Calculations on rhombohedral perovskite CsGeI3 with AFQMC on the volume (against r2SCAN) yield a correction by AFQMC to the volume of -3.4 %.